DFT results

- La3PdGa3Ge2 (space group P-62m): r2SCAN elastic modulus c11 89.7 GPa, elastic modulus c12 63.1 GPa, elastic modulus c13 53.8 GPa, elastic modulus c33 151 GPa, elastic modulus c44 61.2 GPa
- MgNbZnIn (space group Pmmm): r2SCAN elastic modulus c11 180 GPa, elastic modulus c12 78.4 GPa, elastic modulus c13 62.9 GPa, elastic modulus c22 193 GPa, elastic modulus c23 46.0 GPa, elastic modulus c33 173 GPa
- Sc2CrTeO8 (space group Cmmm): r2SCAN elastic modulus c44 50.1 GPa, elastic modulus c55 151 GPa, elastic modulus c66 41.1 GPa
- C24H20BRb (space group I-42m): r2SCAN+rVV10 elastic modulus c11 13.5 GPa, elastic modulus c12 8.5 GPa, elastic modulus c13 6.5 GPa, elastic modulus c33 22.7 GPa, elastic modulus c44 4.1 GPa, elastic modulus c66 8.9 GPa
- Ti3V2Zn (space group P4/mmm): r2SCAN elastic modulus c11 175 GPa, elastic modulus c12 92.9 GPa, elastic modulus c13 96.1 GPa, elastic modulus c33 171 GPa, elastic modulus c44 84.7 GPa, elastic modulus c66 71.4 GPa
- Rb2S3 (space group Cmc21): r2SCAN+rVV10 and r2SCAN elastic modulus c44 9.0 GPa, elastic modulus c55 12.8 GPa, elastic modulus c66 13.9 GPa
- Ba3LaS4 (space group P2/c): r2SCAN+rVV10 elastic modulus c46 16.1 GPa
- CaMgAgAu (space group F-43m): r2SCAN elastic modulus c11 81.1 GPa, elastic modulus c12 50.1 GPa, elastic modulus c44 13.3 GPa
- Ca8Fe5Al3O20 (space group P1): r2SCAN+U elastic modulus c11 237 GPa, elastic modulus c12 125 GPa, elastic modulus c13 67.5 GPa, elastic modulus c22 241 GPa, elastic modulus c23 98.5 GPa, elastic modulus c33 246 GPa
- MoGe (space group P213): r2SCAN elastic modulus c11 361 GPa, elastic modulus c12 121 GPa, elastic modulus c44 112 GPa
- Eu2W3O12 (space group C2/c): r2SCAN elastic modulus c44 33.3 GPa, elastic modulus c55 25.0 GPa, elastic modulus c66 41.7 GPa, elastic modulus c15 3.7 GPa, elastic modulus c25 5.3 GPa, elastic modulus c35 -12.2 GPa
- LaRu2GeAs (space group I4mm): r2SCAN elastic modulus c11 249 GPa, elastic modulus c12 104 GPa, elastic modulus c13 77.5 GPa, elastic modulus c33 162 GPa, elastic modulus c44 73.2 GPa, elastic modulus c66 104 GPa